At the DFT (r2SCAN) level, MnP-type cobalt arsenide (remark: the crystal is unstable) shows an energy released in the reaction with solid sulfur of 1.06 eV per S atom.